Calculated properties

compound  space group  functional  computed least direct gap [eV]
HfTe4Cl6  P-1  HSE06  1.55